Calculated properties

| Formula | Symmetry | Theory | Result |
|---|---|---|---|
| monoclinic Tl2PaSn2S6 | C2/m | r²SCAN+rVV10 | nearest neighbours (Pa–S) 2.65 Å; nearest neighbours (Sn–S) 2.75 Å; nearest neighbours (Tl–S) 3.16 Å |
| monoclinic ordered InSn0.5Ge0.5Te2 | P2/m | r²SCAN+rVV10 | nearest neighbours (Ge–Te) 3.01 Å; nearest neighbours (In–Te) 3.06 Å; nearest neighbours (Sn–Te) 3.11 Å |
| orthorhombic Mn5GeSi2 | Amm2 | r2SCAN | nearest neighbours (Mn–Mn) 2.41 Å; nearest neighbours (Mn–Si) 2.42 Å; nearest neighbours (Mn–Ge) 2.45 Å |
| hexagonal MgAgZn | P-6m2 | r2SCAN | nearest neighbours (Ag–Zn) 2.60 Å; nearest neighbours (Mg–Mg) 2.95 Å |
| Na3ThI7 | Cm | r²SCAN+rVV10 | nearest neighbours (Na–I) 3.08 Å; nearest neighbours (Th–I) 3.13 Å |
| BaPt4Ga4 | P42/nmc | r2SCAN | nearest neighbours (Pt–Ga) 2.53 Å; nearest neighbours (Ba–Pt) 3.25 Å |
| monoclinic Cu2CdB2O6 | P2_1/c | r²SCAN+U | nearest neighbours (B–O) 1.33 Å; nearest neighbours (Cu–O) 1.85 Å; nearest neighbours (Cd–O) 2.23 Å |
| Sr2Sn3 | Immm | r2SCAN | nearest neighbours (Sn–Sn) 2.95 Å; nearest neighbours (Sr–Sn) 3.49 Å |
| rhombohedral LaSc5 | R32 | r2SCAN | nearest neighbours (Sc–Sc) 3.28 Å; nearest neighbours (La–Sc) 3.33 Å |
| C14H12N2O2 | P21/c | r²SCAN+rVV10 | nearest neighbours (H–O) 1.00 Å; nearest neighbours (C–H) 1.08 Å; nearest neighbours (C–N) 1.29 Å; nearest neighbours (C–O) 1.35 Å; nearest neighbours (C–C) 1.39 Å |
| Nb3Mo2Pd | P4/mmm | r2SCAN | nearest neighbours (Nb–Mo) 2.73 Å; nearest neighbours (Nb–Pd) 2.83 Å |
| hexagonal KGaGe | P-6m2 | r2SCAN | nearest neighbours (Ga–Ge) 2.43 Å; nearest neighbours (K–Ga) 3.65 Å |
| tetragonal Ta3Nb4W | P4/mmm | r2SCAN | nearest neighbours (Nb–W) 2.83 Å; nearest neighbours (Ta–Nb) 2.83 Å |
| Y2AlGe | Amm2 | r2SCAN | nearest neighbours (Al–Ge) 2.58 Å; nearest neighbours (Y–Ge) 3.04 Å; nearest neighbours (Y–Al) 3.05 Å |
| triclinic Hg2ZnF8 | P-1 | r²SCAN+rVV10 | nearest neighbours (Zn–F) 1.94 Å; nearest neighbours (Hg–F) 2.05 Å |
| Co(HSeO3)2·2H2O | P21/c | r²SCAN+U+rVV10 | nearest neighbours (H–O) 0.98 Å; nearest neighbours (Se–O) 1.68 Å; nearest neighbours (Co–O) 2.05 Å |
| cubic KNa4Ag3F12 | Im-3 | r2SCAN | nearest neighbours (Ag–F) 2.03 Å; nearest neighbours (Na–F) 2.24 Å; nearest neighbours (K–F) 2.98 Å |
| tetragonal CaAg8In4 | I4/mmm | r2SCAN | nearest neighbours (Ag–In) 2.82 Å; nearest neighbours (Ag–Ag) 2.87 Å; nearest neighbours (Ca–Ag) 3.37 Å |
| trigonal LaRhTeO6 | P-31c | r2SCAN | nearest neighbours (Te–O) 1.94 Å; nearest neighbours (Rh–O) 2.04 Å; nearest neighbours (La–O) 2.44 Å |
| CoNb2O6 | P42/mnm | r²SCAN+U | nearest neighbours (Nb–O) 1.97 Å; nearest neighbours (Co–O) 2.09 Å |
| CaLa2Ag9 | R-3m | r2SCAN | nearest neighbours (Ag–Ag) 2.82 Å; nearest neighbours (Ca–Ag) 3.28 Å; nearest neighbours (La–Ag) 3.32 Å |
| monoclinic Y2PdGa | P2_1/m | r2SCAN | nearest neighbours (Pd–Ga) 2.80 Å; nearest neighbours (Y–Pd) 2.89 Å |
| monoclinic La6Ga2N | C2/m | r2SCAN | nearest neighbours (La–N) 2.49 Å; nearest neighbours (La–Ga) 3.25 Å |
| Fe2Pd6Ga | C2/m | r2SCAN | nearest neighbours (Fe–Fe) 2.48 Å; nearest neighbours (Fe–Pd) 2.62 Å; nearest neighbours (Pd–Ga) 2.66 Å |
| orthorhombic VCo3Zn2 | Cmmm | r2SCAN | nearest neighbours (V–Co) 2.41 Å; nearest neighbours (Co–Zn) 2.47 Å |
| monoclinic MnP5O15 | P2_1/m | r²SCAN+U+rVV10 | nearest neighbours (P–O) 1.45 Å; nearest neighbours (Mn–O) 1.85 Å |
| MnAuZn | I4mm | r2SCAN | nearest neighbours (Au–Zn) 2.74 Å; nearest neighbours (Mn–Zn) 2.75 Å |
| tetragonal NdScGe | I4/mmm | r2SCAN | nearest neighbours (Sc–Ge) 2.91 Å; nearest neighbours (Nd–Ge) 3.18 Å |
| Rh2GeSb | Pmc21 | r2SCAN | nearest neighbours (Rh–Ge) 2.41 Å; nearest neighbours (Rh–Sb) 2.60 Å |
| rhombohedral CeBi2MnO6 | R3 | r²SCAN+U | nearest neighbours (Mn–O) 2.16 Å; nearest neighbours (Ce–O) 2.21 Å; nearest neighbours (Bi–O) 2.25 Å |
| YTeCl | Pmmn | r²SCAN+rVV10 | nearest neighbours (Y–Cl) 2.66 Å; nearest neighbours (Y–Te) 3.04 Å |
| monoclinic SnSb7 | Pm | r²SCAN+rVV10 | nearest neighbours (Sb–Sb) 2.87 Å; nearest neighbours (Sn–Sb) 2.90 Å |